First-principles data

Ti₅WGa₂ in I4/mmm by DFT (PBEsol) -> lowest zone-centre optic mode frequency (negative when imaginary) 106.9 cm⁻¹, 300 K lattice-scattering resistivity in the basal plane 58.07 micro-ohm cm, ρph(300 K) along c 117.6 micro-ohm cm, electron-phonon coupling constant λ 0.715, electronic mean free path ℓ at 300 K 1.706 nm
Cu₂CdSnSeTe₃ in Cm, +1.5% [010] uniaxial strain by DFT (PBEsol) -> lowest zone-centre optic mode frequency (negative when imaginary) 42.10 cm⁻¹
SrO2 in Cmcm, on the lattice of CaO2 by MACE-MPA-0+D3(BJ) (machine-learned potential) -> lowest zone-centre optic mode frequency (negative when imaginary) 105.3 cm⁻¹
PtNiAl2 in Fm-3m by EAM (force field) -> lowest zone-centre optic mode frequency (negative when imaginary) 128.0 cm⁻¹
stannite-type silver zinc tin sulfide, under biaxial strain of +1.5% in the (001) plane by WC -> lowest zone-centre optic mode frequency (negative when imaginary) 37.02 cm⁻¹
Cu₃AgIn in Cm, under an applied pressure of 5 GPa by r2SCAN meta-GGA -> lowest zone-centre optic mode frequency (negative when imaginary) 102.3 cm⁻¹
ScPb in Cmcm by HSE06 hybrid DFT -> lowest zone-centre optic mode frequency (negative when imaginary) 35.60 cm⁻¹
AgSnGaF₆ in P312, under an applied pressure of 20 GPa by r2SCAN meta-GGA -> lowest zone-centre optic mode frequency (negative when imaginary) -158.0 cm⁻¹, ⟨ε∞⟩ 3.612, mean long-wavelength refractive index 1.901
Gd2Si2O7 in C2/m, +0.75% biaxial strain in the (100) plane by rigid-ion Morse (force field) -> lowest zone-centre optic mode frequency (negative when imaginary) 92.25 cm⁻¹
HgB₂C₈N₈ in P3̄m1, under biaxial strain of -3% in the (0001) plane by rVV10 -> lowest zone-centre optic mode frequency (negative when imaginary) -47.46 cm⁻¹
Mg₄SnS₄Te in R3m, fixed Cd₄SnS₄Te cell by r2SCAN meta-GGA -> lowest zone-centre optic mode frequency (negative when imaginary) 39.74 cm⁻¹
FeCo₄Ga₃ in R3̄m by MACE-MPA-0 (machine-learned potential) -> lowest zone-centre optic mode frequency (negative when imaginary) 126.0 cm⁻¹